Calculations on the (100) surface of Y2Te3 [Fddd] (8.6 Å film) with HSE06 hybrid DFT yield a calculated bandgap energy of 1.56 eV.